Formula & Symmetry & Theory & Result \\
\hline
rubidium sodium indium bromide Rb2NaIn3Br6 & C2/m, #12 & r²SCAN+rVV10 & quadrupole coupling size (Na) 1.36 MHz; highest NQR line (Na) 0.692 MHz \\
La-Ni-Ag compound LaNiAg2 & Cmcm, #63 & DFT-r2SCAN & quadrupole coupling size (Ni) 31.5 MHz; highest NQR line (Ni) 15.8 MHz; field gradient Vzz (Ag) 3.56 ×10²¹ V/m²; field gradient's asymmetry (Ag) 0.77 \\